DFT results

- tetragonal CrAl3 (space group I4/mmm): DFT-PBEsol net moment 0.00 μB/atom
- tetragonal ZnGa2S4 (zinc thiogallate) (space group P-42m): DFT-PBEsol net moment 0.00 μB/atom